First-principles data

SnGeSe2 in R3m, temperature: 900, bands: hse06, carriers: electrons, doping: 19 by phonons at Γ and the response to a field (r²SCAN) → static permittivity entered in the AMSET transport calculation 21.3, effective polar optical phonon energy ħω_po 25 meV
InZn2SbO6 in R3, no. 146, temperature: 300, bands: hse06, carriers: electrons, doping: 19 by phonons at Γ and the response to a field (r²SCAN) → static permittivity entered in the AMSET transport calculation 14.5, effective polar optical phonon energy ħω_po 58 meV
PoSe2 in P-3m1, temperature: 600, bands: hse06, carriers: holes, doping: 19 by phonons at Γ and the response to a field (r²SCAN+rVV10) → static permittivity entered in the AMSET transport calculation 74.9, effective polar optical phonon energy ħω_po 21 meV
NaGaO2 in Pna21 by phonons at Γ and the response to a field (r²SCAN+rVV10) → static permittivity entered in the AMSET transport calculation 6.1, effective polar optical phonon energy ħω_po 66 meV
La2YAlTe6 in Cmc21, temperature: 900, bands: hse06, carriers: holes, doping: 19 by phonons at Γ and the response to a field (r²SCAN+rVV10) → static permittivity entered in the AMSET transport calculation 13.8, effective polar optical phonon energy ħω_po 21 meV
Sr2ZnAs2 in Ibam, temperature: 600, bands: hse06, carriers: holes, doping: 19 by phonons at Γ and the response to a field (r²SCAN+rVV10) → static permittivity entered in the AMSET transport calculation 17.7, effective polar optical phonon energy ħω_po 24 meV
AlSr3O4F in I4/mcm, no. 140 by phonons at Γ and the response to a field (r²SCAN) → static permittivity entered in the AMSET transport calculation 17.1, effective polar optical phonon energy ħω_po 46 meV
AlAgTe2 in I-42d, no. 122 by phonons at Γ and the response to a field (r²SCAN) → static permittivity entered in the AMSET transport calculation 9.5, effective polar optical phonon energy ħω_po 27 meV
BiCoZr in F-43m, no. 216 by phonons at Γ and the response to a field (r²SCAN) → static permittivity entered in the AMSET transport calculation 28.2, effective polar optical phonon energy ħω_po 33 meV
ordered GaSb0.75As0.25 in P-43m, no. 215, temperature: 900, bands: hse06, carriers: electrons, doping: 19 by phonons at Γ and the response to a field (r²SCAN+rVV10) → static permittivity entered in the AMSET transport calculation 16.4, effective polar optical phonon energy ħω_po 29 meV